| Compound | Space group | Theory | Remark | Result |
|---|---|---|---|---|
| double perovskite La2ZnIrO6 | - | r2SCAN+D3(BJ) | - | total spin moment 1.00 μB per formula unit |
| CrWSb4 | I422, No. 97 | PBEsol+SOC | another spin order may be lower | net moment per formula unit 2.48 μB |
| VNbO4 | Pmma, No. 51 | r2SCAN | another spin order may be lower | net magnetic moment 2.00 μB per formula unit |
| K2AlNbO5 | P63/mmc, No. 194 | r2SCAN | - | magnetic moment per formula unit 0.00 μB |